Calculated properties

At the hybrid DFT (HSE06) level, SnPbC2Si8 (space group P1) shows a cell volume of 218.4 Å³, a number of atoms in the cell of 12 and a volume per atom of 18.20 Å³.
At the DFT (LDA) level, MoSnSe4 (space group P2/m) shows a unit cell volume of 133.1 Å³, a number of atoms in the cell of 6 and a volume per atom of 22.19 Å³.
According to hybrid DFT (HSE06), Mg2Hg2SSe3 (space group P3m1) has a volume of the conventional unit cell (8 atoms) of 215.7 Å³.
According to r2SCAN+D3(BJ)-ATM, Sr5S4Se (space group C2/m) has a conventional cell volume of 556.7 Å³ and a number of atoms in the cell of 20.
According to hybrid DFT (HSE06), CaPt2GaSi (space group I4mm) has a cell volume (10 atoms) of 178.4 Å³.
At the revPBE level, spinel Ga2MgO4 shows a cell volume V of 628.6 Å³, a number of formula units Z of 8 and a volume per atom of 11.22 Å³.
According to hybrid DFT (HSE06), CdSiTeO6 (space group P312) has a cell volume (Z = 1) of 102.7 Å³ and a volume per atom of 11.41 Å³.
At the DFT-PBEsol level, Fe3Ir4Ga (space group P4/mmm) shows a volume of the conventional unit cell (Z = 1) of 106.1 Å³.
According to DFT (r2SCAN), Mo2IrO6 (space group P4_2/mnm) has a volume of the conventional unit cell (Z = 2) of 197.1 Å³.
At the DFT (r2SCAN) level, Rh2CrO6 (space group P-31m) shows a unit cell volume of 89.01 Å³, a number of atoms in the cell of 9 and a volume per atom of 9.890 Å³.
At the DFT (r2SCAN) level, Mg3Zr2Hf (space group I4/mmm) shows a cell volume V of 515.9 Å³ and a number of formula units Z of 4.
According to r2SCAN+SOC, In4As3Sb (space group R3m) has a unit-cell volume (hexagonal axes) of 722.8 Å³ and a number of formula units Z of 3.